When AgZn2O(BO3) (space group P21/c) (carriers: holes) is calculated with HSE06 with spin-orbit coupling where it matters, at 300 K, the HSE06 hole DOS mass is 6.92 m_0. We ran HSE06 with spin-orbit coupling where it matters, at 300 K on SrMgGe (space group Pnma) and found that its HSE06 hole DOS mass is 0.48 m_0. When ordered InSb0.75P0.25 (space group Pmm2) is calculated with HSE06 with spin-orbit coupling where it matters, at 300 K, the HSE06 hole DOS mass is 0.18 m_0. When GeSi2As3 (space group P6_3/mcm) is calculated with HSE06 with spin-orbit coupling where it matters, at 300 K, the HSE06 hole DOS mass is 0.37 m_0. When NaSbSe2 (space group R-3m) is calculated with HSE06, the HSE06 hole DOS mass is 4.66 m_0, the conduction-band DOS effective mass from HSE06 is 0.26 m_0, the valence band complexity factor Nv*K* from HSE06 is 13.5, the HSE06 hole effective mass along the lightest direction is 0.65 m_0, the HSE06 hole effective mass along the heaviest direction is 1.69 m_0 and the smallest HSE06-calculated vertical energy distance from the hole band to the next band near the VB edge is 1.09 eV. We ran HSE06 with spin-orbit coupling where it matters, at 300 K on ZnSiAs2 (space group Pmc2_1) (carriers: holes) and found that its HSE06 hole DOS mass is 0.43 m_0.